PBEsol, harmonic predicts that Br₂CsISn in P4/mbm (element: Cs) has a lowest q = 0 optical phonon frequency ω calculated with PBEsol (imaginary frequencies given as negative) of 15 cm⁻¹, a PBEsol wavenumber of the highest mode at q = 0 with no LO-TO correction of 145 cm⁻¹, a PBEsol frequency of the softest cell-doubling mode (negative values denote imaginary modes) of 13 cm⁻¹, a most negative imaginary-mode wavenumber calculated with the PBEsol functional (0 if none) of 0 cm⁻¹, a PBEsol highest phonon frequency ω_max of 158 cm⁻¹ and a mean vibrational frequency calculated with the PBEsol functional of 62 cm⁻¹.
PBEsol, harmonic gives vacancy-ordered double perovskite cesium tellurium iodide (element: Cs) a lowest q = 0 optical phonon frequency ω calculated with PBEsol (imaginary frequencies given as negative) of 12 cm⁻¹, a PBEsol wavenumber of the highest mode at q = 0 with no LO-TO correction of 161 cm⁻¹, a PBEsol frequency of the softest cell-doubling mode (negative values denote imaginary modes) of 14 cm⁻¹, a most negative imaginary-mode wavenumber calculated with the PBEsol functional (0 if none) of 0 cm⁻¹, a PBEsol highest phonon frequency ω_max of 179 cm⁻¹ and a mean vibrational frequency calculated with the PBEsol functional of 61 cm⁻¹.